KWF5 (space group C2/c) / r2SCAN+U / largest sphere-integrated spin magnetic moment: 0.90 Bohr magnetons / average spin splitting within 1 eV below the valence band maximum: 0.002 eV / average spin splitting within 1 eV above the conduction band minimum: 0.016 eV / relative energy of the lowest-lying non-altermagnetic spin structure (lowest altermagnet taken as zero): 0.0 meV per magnetic atom
Fe6Ir5Rh (space group Cmmm) / DFT-r2SCAN / largest sphere-integrated spin magnetic moment: 3.37 Bohr magnetons / relative energy of the lowest-lying non-altermagnetic spin structure (lowest altermagnet taken as zero): -110 meV per magnetic atom
AgAl2Cr (space group P4/mmm) / DFT-r2SCAN / largest sphere-integrated spin magnetic moment: 2.48 Bohr magnetons
CuNiFeTe3 (space group P21/m) / r2SCAN+rVV10 / largest sphere-integrated spin magnetic moment: 3.22 Bohr magnetons